[r2SCAN+rVV10] Ba₃SnTeS₄ (Cmcm, orthorhombic): Te 5s-band center vs. VBM (occupied states) = -8.98 eV, number of 5p electrons per tellurium atom in filled states = 5.4, Te 5p-band center vs. VBM (occupied states) = -0.56 eV, number of 3p electrons per sulfur atom in filled states = 5.1, S 3p-band center vs. VBM (occupied states) = -2.14 eV
[r2SCAN+rVV10] Tl₂TiI₅Br (I4mm, tetragonal): I 5p-band center vs. VBM (occupied states) = -1.92 eV, number of 4p electrons per bromine atom in filled states = 5.3, Br 4p-band center vs. VBM (occupied states) = -2.64 eV
[r2SCAN+rVV10] Zn₂SiTe₄ (P-42m, tetragonal): Te 5p-band center vs. VBM (occupied states) = -2.60 eV
[r2SCAN+rVV10] TlBaTeBr (R-3m, rhombohedral): Te 5s-band center vs. VBM (occupied states) = -9.57 eV, number of 5p electrons per tellurium atom in filled states = 4.9, Te 5p-band center vs. VBM (occupied states) = -0.97 eV, number of 4p electrons per bromine atom in filled states = 5.8, Br 4p-band center vs. VBM (occupied states) = -2.95 eV
[r2SCAN+rVV10] MgMnGa₄Se₈ (P-4, tetragonal): Se 4p-band center vs. VBM (occupied states) = -2.25 eV
[r2SCAN+rVV10] BaTeSe₃ (Pnma, orthorhombic): Se 4p-band center vs. VBM (occupied states) = -1.79 eV
[r2SCAN+rVV10] CeHICl (P6₃mc, hexagonal): I 5p-band center vs. VBM (occupied states) = -2.82 eV, number of 3p electrons per chlorine atom in filled states = 5.3, Cl 3p-band center vs. VBM (occupied states) = -4.50 eV
[r2SCAN+rVV10] TlAg2TcCl8 (P-1): Tc 4d-band center vs. VBM (occupied states) = -3.80 eV, number of 3p electrons per chlorine atom in filled states = 5.4, Cl 3p-band center vs. VBM (occupied states) = -3.36 eV
[r2SCAN+rVV10] K₃Na₂SnP₃ (Cmce, orthorhombic): P 3p-band center vs. VBM (occupied states) = -1.14 eV
[r2SCAN+rVV10] As₂Se₂S (P-1, triclinic): S 3p-band center vs. VBM (occupied states) = -3.32 eV
[r2SCAN+rVV10] KUBr₆ (Cc, monoclinic): Br 4p-band center vs. VBM (occupied states) = -1.69 eV
[r2SCAN+rVV10] CsLiPbCl₄ (P2₁/m, monoclinic): Cl 3p-band center vs. VBM (occupied states) = -1.47 eV
[r²SCAN] MnGa2Se2S2 (C2): Se 4p-band center vs. VBM (occupied states) = -2.21 eV, number of 3p electrons per sulfur atom in filled states = 4.7, S 3p-band center vs. VBM (occupied states) = -2.64 eV
[r²SCAN] AuAlCr₄S₈ (F-43m, cubic): S 3p-band center vs. VBM (occupied states) = -3.36 eV